DFT results

At the r²SCAN+rVV10 level, CuIn5Se8 (P-42m) shows an average volume per atom of 27 Å^3/atom.

According to r2SCAN, tetragonal Mn3Ge (I4/mmm) has an interband ε_2 averaged over 800–2500 nm of 23.